Calculated properties

Calculations on VTe4 (P4/mcc, No. 124) with r2SCAN+rVV10 yield a Vzz(V) of -3.16 ×10²¹ V/m², an EFG asymmetry parameter η at the V site of 0.00, a V NQCC (absolute value) of 3.97 MHz, a highest-frequency V NQR line of 0.850 MHz, a Vzz(Te) of 42.9 ×10²¹ V/m² and an EFG asymmetry parameter η at the Te site of 0.47.
Calculations on C32H28N10O4S2 (P-1) with r2SCAN+rVV10 yield a Vzz(S) of 6.08 ×10²¹ V/m², an EFG asymmetry parameter η at the S site of 0.26, a S NQCC (absolute value) of 10.2 MHz and a highest-frequency S NQR line of 5.16 MHz.
Calculations on Ba2PdOsO6 (C2/m, No. 12) with r2SCAN yield a Vzz(Ba) of 8.70 ×10²¹ V/m², an EFG asymmetry parameter η at the Ba site of 0.76, a Ba NQCC (absolute value) of 49.7 MHz and a highest-frequency Ba NQR line of 27.1 MHz.
With r2SCAN, we obtain for Pd2Ag3Au (Cmmm, No. 65) a Vzz(Pd) of 1.70 ×10²¹ V/m², an EFG asymmetry parameter η at the Pd site of 0.10, a Pd NQCC (absolute value) of 27.1 MHz and a highest-frequency Pd NQR line of 8.11 MHz.
Calculations on Ba2FeTeO6 (I4/mmm, No. 139) with r2SCAN+U yield a Vzz(Ba) of -0.128 ×10²¹ V/m², an EFG asymmetry parameter η at the Ba site of 0.00, a Ba NQCC (absolute value) of 0.728 MHz, a highest-frequency Ba NQR line of 0.364 MHz, a Vzz(Fe) of 15.2 ×10²¹ V/m² and an EFG asymmetry parameter η at the Fe site of 0.00.
Calculations on TiCu4ZnAl2 (I4_1/amd, No. 141) with r2SCAN yield a Vzz(Ti) of 0.94 ×10²¹ V/m², an EFG asymmetry parameter η at the Ti site of 0.00, a Ti NQCC (absolute value) of 5.64 MHz, a highest-frequency Ti NQR line of 1.21 MHz, a Vzz(Cu) of -1.62 ×10²¹ V/m² and an EFG asymmetry parameter η at the Cu site of 0.37.
With r2SCAN+rVV10, we obtain for C16H13BrO2S (P-1, No. 2) a Vzz(S) of -19.5 ×10²¹ V/m², an EFG asymmetry parameter η at the S site of 0.20, a S NQCC (absolute value) of 32.6 MHz, a highest-frequency S NQR line of 16.4 MHz, a Vzz(Br) of 73.7 ×10²¹ V/m² and an EFG asymmetry parameter η at the Br site of 0.13.
Calculations on Y3NiGa3Sn2 (P-62m, No. 189) with r2SCAN yield a Vzz(Ga) of -6.93 ×10²¹ V/m², an EFG asymmetry parameter η at the Ga site of 0.57, a Ga NQCC (absolute value) of 28.6 MHz, a highest-frequency Ga NQR line of 15.1 MHz, a Vzz(Sn) of -18.0 ×10²¹ V/m² and an EFG asymmetry parameter η at the Sn site of 0.00.
Calculations on Li2TlInTe4 (I-4) with r2SCAN+rVV10 yield a Vzz(Te) of -40.3 ×10²¹ V/m² and an EFG asymmetry parameter η at the Te site of 0.66.
Calculations on C9H10Br2O (P-1, No. 2) with r2SCAN+rVV10 yield a Vzz(O) of 17.0 ×10²¹ V/m², an EFG asymmetry parameter η at the O site of 0.68, an O NQCC (absolute value) of 10.5 MHz and a highest-frequency O NQR line of 2.94 MHz.
Calculations on RbSrNbS4 (P2_1/m, No. 11) with r2SCAN+rVV10 yield a Vzz(Rb) of 1.29 ×10²¹ V/m², an EFG asymmetry parameter η at the Rb site of 0.68, a Rb NQCC (absolute value) of 4.15 MHz, a highest-frequency Rb NQR line of 2.23 MHz, a Vzz(Sr) of 3.95 ×10²¹ V/m² and an EFG asymmetry parameter η at the Sr site of 0.50.
With r2SCAN, we obtain for TiPd3Pt6 (P2_1/m, No. 11) a Vzz(Ti) of -1.09 ×10²¹ V/m², an EFG asymmetry parameter η at the Ti site of 0.93, a Ti NQCC (absolute value) of 6.50 MHz and a highest-frequency Ti NQR line of 1.26 MHz.
Calculations on FrCuNpTe3 (Cmcm, No. 63) with r2SCAN+rVV10 yield a Vzz(Fr) of 11.9 ×10²¹ V/m², an EFG asymmetry parameter η at the Fr site of 0.74, a Vzz(Cu) of -0.67 ×10²¹ V/m², an EFG asymmetry parameter η at the Cu site of 0.02, a Cu NQCC (absolute value) of 3.54 MHz and a highest-frequency Cu NQR line of 1.77 MHz.
Calculations on Ti3Ni2Al3 (P-62m) with r2SCAN yield a Vzz(Ti) of 2.77 ×10²¹ V/m², an EFG asymmetry parameter η at the Ti site of 0.26, a Ti NQCC (absolute value) of 16.5 MHz, a highest-frequency Ti NQR line of 3.52 MHz, a Vzz(Ni) of 2.37 ×10²¹ V/m² and an EFG asymmetry parameter η at the Ni site of 0.00.
With r2SCAN, we obtain for Ca2Ag3Zn (Cm) a Vzz(Zn) of 3.12 ×10²¹ V/m², an EFG asymmetry parameter η at the Zn site of 0.02, a Zn NQCC (absolute value) of 9.20 MHz and a highest-frequency Zn NQR line of 2.76 MHz.
Calculations on Ti4TaRh5 (P4/mmm, No. 123) with r2SCAN yield a Vzz(Ta) of -3.72 ×10²¹ V/m², an EFG asymmetry parameter η at the Ta site of 0.00, a Ta NQCC (absolute value) of 285 MHz and a highest-frequency Ta NQR line of 61.0 MHz.
With r2SCAN, we obtain for AcBiPa2O8 (Pmmm, No. 47) a Vzz(Bi) of 3.36 ×10²¹ V/m², an EFG asymmetry parameter η at the Bi site of 0.26, a Bi NQCC (absolute value) of 34.3 MHz, a highest-frequency Bi NQR line of 5.69 MHz, a Vzz(Ac) of -28.5 ×10²¹ V/m² and an EFG asymmetry parameter η at the Ac site of 0.04.
With r2SCAN+rVV10, we obtain for Tl2SnTeO6 (P-31c, No. 163) a Vzz(Tl) of -10.8 ×10²¹ V/m², an EFG asymmetry parameter η at the Tl site of 0.00, a Vzz(Sn) of 5.84 ×10²¹ V/m², an EFG asymmetry parameter η at the Sn site of 0.00, a Vzz(Te) of 3.31 ×10²¹ V/m² and an EFG asymmetry parameter η at the Te site of 0.00.
Calculations on TlAsS2O8 (R-3) with r2SCAN yield a Vzz(S) of -2.58 ×10²¹ V/m², an EFG asymmetry parameter η at the S site of 0.00, a S NQCC (absolute value) of 4.34 MHz and a highest-frequency S NQR line of 2.17 MHz.
Calculations on Dy2CoSi2 (C2/m, No. 12) with r2SCAN yield a Vzz(Co) of -5.70 ×10²¹ V/m², an EFG asymmetry parameter η at the Co site of 0.56, a Co NQCC (absolute value) of 57.9 MHz and a highest-frequency Co NQR line of 12.0 MHz.
With r2SCAN, we obtain for La3NiIr2Sn3 (P-62m) a Vzz(La) of -9.74 ×10²¹ V/m², a La NQCC (absolute value) of 48.5 MHz, a highest-frequency La NQR line of 10.4 MHz, a Vzz(Ni) of 3.59 ×10²¹ V/m² and an EFG asymmetry parameter η at the Ni site of 0.00.
Calculations on Na3LiTh2S6 (C2/m, No. 12) with r2SCAN yield a Vzz(Li) of 0.021 ×10²¹ V/m², an EFG asymmetry parameter η at the Li site of 0.13, a Li NQCC (absolute value) of 0.021 MHz, a highest-frequency Li NQR line of 0.010 MHz, a Vzz(Th) of 10.3 ×10²¹ V/m² and an EFG asymmetry parameter η at the Th site of 0.10.
With r2SCAN, we obtain for MgFeB14 (Imma) a Vzz(Mg) of 1.53 ×10²¹ V/m², an EFG asymmetry parameter η at the Mg site of 0.67, a Mg NQCC (absolute value) of 7.36 MHz, a highest-frequency Mg NQR line of 2.06 MHz, a Vzz(Fe) of 5.57 ×10²¹ V/m² and an EFG asymmetry parameter η at the Fe site of 0.81.
Calculations on La2MgIr3Al4 (P-4m2) with r2SCAN yield a Vzz(La) of 6.02 ×10²¹ V/m², an EFG asymmetry parameter η at the La site of 0.24, a La NQCC (absolute value) of 30.0 MHz, a highest-frequency La NQR line of 6.39 MHz, a Vzz(Mg) of 0.44 ×10²¹ V/m² and an EFG asymmetry parameter η at the Mg site of 0.00.
With r2SCAN, we obtain for YCo9Al2 (P4/mbm) a Vzz(Y) of -3.24 ×10²¹ V/m², an EFG asymmetry parameter η at the Y site of 0.00, a Vzz(Al) of -0.85 ×10²¹ V/m², an EFG asymmetry parameter η at the Al site of 0.39, an Al NQCC (absolute value) of 3.00 MHz and a highest-frequency Al NQR line of 0.875 MHz.
With r2SCAN+U+rVV10, we obtain for KCu2TcCl8 (P-1, No. 2) a Vzz(K) of -1.94 ×10²¹ V/m², an EFG asymmetry parameter η at the K site of 0.20, a K NQCC (absolute value) of 2.82 MHz, a highest-frequency K NQR line of 1.42 MHz, a Vzz(Cu) of -6.74 ×10²¹ V/m² and an EFG asymmetry parameter η at the Cu site of 0.50.
Calculations on La12Co6Sb (Im-3, No. 204) with r2SCAN yield a Vzz(La) of -7.50 ×10²¹ V/m², an EFG asymmetry parameter η at the La site of 0.61, a La NQCC (absolute value) of 37.4 MHz, a highest-frequency La NQR line of 7.69 MHz, a Vzz(Co) of -4.31 ×10²¹ V/m² and an EFG asymmetry parameter η at the Co site of 0.03.
Calculations on RbNbOBr2Cl2 (C2, No. 5) with r2SCAN+rVV10 yield a Vzz(Rb) of 2.40 ×10²¹ V/m², an EFG asymmetry parameter η at the Rb site of 0.51, a Rb NQCC (absolute value) of 7.73 MHz, a highest-frequency Rb NQR line of 4.03 MHz, a Vzz(Nb) of -11.9 ×10²¹ V/m² and an EFG asymmetry parameter η at the Nb site of 0.53.
Calculations on SrIr4Si2 (P4_2/mnm, No. 136) with r2SCAN yield a Vzz(Sr) of -4.13 ×10²¹ V/m², an EFG asymmetry parameter η at the Sr site of 0.57, a Sr NQCC (absolute value) of 30.5 MHz, a highest-frequency Sr NQR line of 4.95 MHz, a Vzz(Si) of 2.35 ×10²¹ V/m² and an EFG asymmetry parameter η at the Si site of 0.14.
With r2SCAN, we obtain for CaMg2Pt2 (P4/mbm, No. 127) a Vzz(Ca) of 5.33 ×10²¹ V/m², an EFG asymmetry parameter η at the Ca site of 0.00, a Ca NQCC (absolute value) of 5.26 MHz, a highest-frequency Ca NQR line of 1.13 MHz, a Vzz(Mg) of -0.72 ×10²¹ V/m² and an EFG asymmetry parameter η at the Mg site of 0.94.
With r2SCAN+U+rVV10, we obtain for Fe(NH3)2C2O4 (C2/c, No. 15) a Vzz(Fe) of 19.6 ×10²¹ V/m², an EFG asymmetry parameter η at the Fe site of 0.30, a Vzz(C) of 3.62 ×10²¹ V/m², an EFG asymmetry parameter η at the C site of 0.28, a Vzz(N) of -5.69 ×10²¹ V/m² and an EFG asymmetry parameter η at the N site of 0.10.
With r2SCAN+rVV10, we obtain for Nb2NiSeS4 (Cmcm, No. 63) a Vzz(Ni) of -1.96 ×10²¹ V/m², an EFG asymmetry parameter η at the Ni site of 0.19, a Ni NQCC (absolute value) of 7.68 MHz, a highest-frequency Ni NQR line of 3.86 MHz, a Vzz(Nb) of -3.40 ×10²¹ V/m² and an EFG asymmetry parameter η at the Nb site of 0.99.